Simulation summary

PBEsol+DMFT at 600 K with a fixed double counting gives CCr2Ga (P63/mmc) (double counting: fixed, bands: pbesol, kelvin: 600) a magnetic-ion contribution to the states at the poorer edge of the DMFT gap (0 if there is no gap or a wide band sets it) of 0.00 %.
PBEsol+DMFT at 600 K with J = 0.62 eV and a fixed double counting predicts that FeCo8 (I4/mmm) (j: 0.62, double counting: fixed, bands: pbesol, kelvin: 600) has a magnetic-ion contribution to the states at the poorer edge of the DMFT gap (0 if there is no gap or a wide band sets it) of 0.00 %.
PBEsol+DMFT at 600 K with a fixed double counting predicts that CaCo2N2 (P-3m1) (double counting: fixed, bands: pbesol, kelvin: 600) has a magnetic-ion contribution to the states at the poorer edge of the DMFT gap (0 if there is no gap or a wide band sets it) of 0.00 %.
r2SCAN+DMFT at 600 K with a fixed double counting predicts that A15 Mo3Si has a magnetic-ion contribution to the states at the poorer edge of the DMFT gap (0 if there is no gap or a wide band sets it) of 0.00 %.
r2SCAN+DMFT at 600 K with a fixed double counting gives CCr6N3 (R3) (double counting: fixed, bands: r2scan, kelvin: 600) a magnetic-ion contribution to the states at the poorer edge of the DMFT gap (0 if there is no gap or a wide band sets it) of 0.00 %.
PBEsol+DMFT at 600 K with a fixed double counting predicts that Fe4KSb12 (Im-3) (double counting: fixed, kelvin: 600) has a magnetic-ion contribution to the states at the poorer edge of the DMFT gap (0 if there is no gap or a wide band sets it) of 0.00 %.
PBEsol+DMFT at 600 K with a fixed double counting predicts that ZrTiVCrGe2 (P21/m) (double counting: fixed, bands: pbesol, kelvin: 600) has a magnetic-ion contribution to the states at the poorer edge of the DMFT gap (0 if there is no gap or a wide band sets it) of 0.00 %.
PBEsol+DMFT at 600 K predicts that Ga2O4V (P4122) (double counting: following, bands: pbesol, kelvin: 600) has a magnetic-ion contribution to the states at the poorer edge of the DMFT gap (0 if there is no gap or a wide band sets it) of 0.00 %.
r2SCAN+DMFT at 600 K with a fixed double counting predicts that cubic BaMoO3 (double counting: fixed, bands: r2scan, kelvin: 600) has a magnetic-ion contribution to the states at the poorer edge of the DMFT gap (0 if there is no gap or a wide band sets it) of 0.00 %.
PBEsol+DMFT at 600 K predicts that α-Co2O7P2 (double counting: following, bands: pbesol, kelvin: 600) has a magnetic-ion contribution to the states at the poorer edge of the DMFT gap (0 if there is no gap or a wide band sets it) of 93 %.
PBEsol+DMFT at 600 K predicts that Ba2NbO4 (I4/mmm) has a magnetic-ion contribution to the states at the poorer edge of the DMFT gap (0 if there is no gap or a wide band sets it) of 0.00 %.
r2SCAN+DMFT at 600 K predicts that MgV4O5 (I4/m) (double counting: following, kelvin: 600) has a magnetic-ion contribution to the states at the poorer edge of the DMFT gap (0 if there is no gap or a wide band sets it) of 92 %.